r2SCAN+rVV10 run on BaCoZnP (space group P4/nmm, #129) finished: absorption cross section per particle volume (C_abs/V) for a small sphere immersed in water, 400 to 700 nm = 25 μm²/μm³, absorption cross section per particle volume (C_abs/V) for a small sphere immersed in water, 700 to 1350 nm = 6.0 μm²/μm³
r2SCAN+rVV10 shifted to the HSE06 gap run on TlCd2InCl8 (space group C2/m, #12) finished: photon energy hν at the 1 per micron onset of direct absorption = 3.92 eV, computed offset of the absorption onset above the band gap = 0.33 eV, photon energy hν at the 10 per micron onset of direct absorption = 4.87 eV, absorption coefficient at 589 nm from direct transitions = 0.00 per μm, ideal solar cell efficiency for a 0.5 μm thick absorber with direct absorption only = 0.1 %
r2SCAN with HSE06 band edges run on rutile hafnia, thulium replacing hafnium (Tm_Hf) (remark: further charges may be stable) finished: emission bandwidth at room temperature for electron capture by a center of charge 0 = 0.68 eV
r2SCAN run on Ba2Ga3Si (space group P6/mmm), -2% biaxial strain in the (11-20) plane finished: strain component in the direction normal to (11-20) = 0.806 %
MACE-MPA-0 (machine-learned potential) run on Sr2Cu (space group Pnnm, #58) finished: atomic volume = 40.6 A^3/atom
r2SCAN run on KBe2PH2 (space group Cmcm, #63) finished: Vzz(K) = -0.43 ×10²¹ V/m², ηQ(K) = 0.29, absolute value of the nuclear quadrupole coupling constant of potassium = 0.624 MHz, frequency of the uppermost K NQR line = 0.316 MHz, Vzz(Be) = -0.25 ×10²¹ V/m², ηQ(Be) = 0.43
r2SCAN run on BaLuCuSe2S (space group Cmcm) finished: Vzz(Se) = 7.38 ×10²¹ V/m², ηQ(Se) = 0.04, Vzz(S) = 4.19 ×10²¹ V/m², ηQ(S) = 0.53, absolute value of the nuclear quadrupole coupling constant of sulfur = 7.04 MHz, frequency of the uppermost S NQR line = 3.68 MHz
r2SCAN shifted to the HSE06 gap run on LiTbW2O8 (space group P2/c) (remark: 4f levels left out) finished: photon energy hν at the 1 per micron onset of direct absorption = 5.26 eV, computed offset of the absorption onset above the band gap = 0.14 eV, photon energy hν at the 10 per micron onset of direct absorption = 5.37 eV, absorption coefficient at 589 nm from direct transitions = 0.00 per μm, ideal solar cell efficiency for a 0.5 μm thick absorber with direct absorption only = 0.0 %